Simulation summary

When Ti2SnN (space group R3m) is calculated with PET-OMat-S (machine-learned potential), the unit-cell volume (hexagonal axes, Z = 3) is 173.8 Å³. When InTe (space group Fm-3m) is calculated with DFT-LDA, the cell volume V (8 atoms) is 224.5 Å³. We ran SCAN+rVV10 on Hf4Ti2SiGe3 (space group Amm2) and found that its unit cell volume is 345.5 Å³ and its number of atoms in the cell is 20. When In3GaSb4Se4Te8 (space group Pm) is calculated with vdW-DF2 (remark: doubtful: this method may have relaxed the cell to another structure than the given one), the volume of the unit cell is 703.5 Å³ and the number of formula units Z is 1. We ran TM on MgFeO4 (space group Pnc2) and found that its volume of the unit cell is 118.5 Å³, its number of formula units Z is 2 and its volume per atom is 9.878 Å³. We ran DFT-LDA on PtPdSi (space group F-43m) and found that its unit cell volume (12 atoms) is 178.6 Å³ and its volume per atom is 14.88 Å³. When Li2BaSnO4 (space group I-42m) is calculated with r2SCAN meta-GGA, the cell volume (Z = 2) is 224.3 Å³ and the volume per atom is 14.02 Å³. When ZrAu5P (space group P4/mmm) is calculated with vdW-DF3-opt2, the volume of the unit cell (Z = 1) is 130.6 Å³. When HgZnTe2 (space group I-42d) is calculated with PET-OMat-S (machine-learned potential), the volume of the unit cell is 527.4 Å³, the number of formula units Z is 4 and the volume per atom is 32.96 Å³. When LiAuI2 (space group P3221) is calculated with r2SCAN+rVV10, the cell volume V (Z = 3) is 385.4 Å³. We ran r2SCAN meta-GGA on chalcopyrite AgAlS2 (space group I-42d) and found that its volume of the conventional unit cell (Z = 4) is 339.7 Å³ and its volume per atom is 21.23 Å³. When hexagonal ZnTe (space group P63mc) is calculated with DFT (PBEsol), the cell volume is 111.7 Å³ and the number of atoms in the cell is 4. When Ba8Pt3Au (space group R-3m) is calculated with r2SCAN+rVV10, the cell volume V (hexagonal axes) is 1634 Å³, the number of formula units Z is 3 and the volume per atom is 45.38 Å³. When Y2SbAs (space group I41/amd) is calculated with r2SCAN+rVV10, the volume of the unit cell is 432.8 Å³ and the number of formula units Z is 4. When Au3CuSn4 (space group P2/m) is calculated with r2SCAN meta-GGA, the unit cell volume (8 atoms) is 175.5 Å³ and the volume per atom is 21.94 Å³. When In2CrF8 (space group C2/m) is calculated with r2SCAN+U, the volume of the unit cell (Z = 2) is 293.7 Å³. We ran rev-vdW-DF2 on GaS (space group R3m) and found that its volume of the unit cell (hexagonal axes) is 260.4 Å³, its number of formula units Z is 6 and its volume per atom is 21.70 Å³. We ran rev-vdW-DF2 on LuCoC2 (space group Amm2) and found that its unit cell volume is 90.32 Å³, its number of atoms in the cell is 8 and its volume per atom is 11.29 Å³. When NbPO5 (space group P4/nmm) is calculated with MACE-MPA-0 (machine-learned potential), the volume of the conventional unit cell (14 atoms) is 179.4 Å³ and the volume per atom is 12.81 Å³. We ran r2SCAN+rVV10 on Cs2AgGaF6 (space group P-3m1) and found that its unit cell volume is 516.3 Å³, its number of atoms in the cell is 30 and its volume per atom is 17.21 Å³. When Ir6Sn4GeB2 (space group Amm2) is calculated with r2SCAN meta-GGA, the cell volume (26 atoms) is 417.6 Å³. We ran r2SCAN+rVV10 on Y6CuBr10 (space group P-1) and found that its conventional cell volume (Z = 1) is 508.3 Å³. We ran HSE06 hybrid DFT on InGa2N2As (space group Imm2) and found that its cell volume (12 atoms) is 191.1 Å³. We ran SevenNet-0 (machine-learned potential) on LiAgCl2 (space group Pmn21) and found that its conventional cell volume is 195.6 Å³, its number of formula units Z is 2 and its volume per atom is 24.45 Å³.